First-principles data

CaAg3Si2 (Cmmm), on the lattice of CaAg3Ga2 by HSEsol+SOC → electronic density of states near the Fermi level (within about 0.2 eV) 0.262 states/eV per atom
2H-NbS<sub>2</sub> (P6<sub>3</sub>/mmc, no. 194), uniaxial [11-20] strain of +3%, laterally clamped by GFN1-xTB (tight binding) (remark: doubtful: it relaxed to a cell whose proportions differ from the given one's by over 8%) → electronic density of states near the Fermi level (within about 0.2 eV) 1.042 states/eV per atom, E<sub>strained</sub> − E<sub>unstrained</sub> -18.09 meV/atom, axial stress under uniaxial loading (tensile positive) -0.901 GPa
Au<sub>4</sub>Cu<sub>3</sub> (I4/mmm, no. 139) by WC → electronic density of states near the Fermi level (within about 0.2 eV) 0.288 states/eV per atom
NbSn<sub>2</sub>S<sub>6</sub> (C2/m, no. 12) by r2SCAN+D3(BJ) → electronic density of states near the Fermi level (within about 0.2 eV) 0.208 states/eV per atom, Hill shear modulus 23.89 GPa, modulus of elasticity (Hill average) 59.00 GPa, Poisson's ratio (Voigt–Reuss–Hill average) 0.235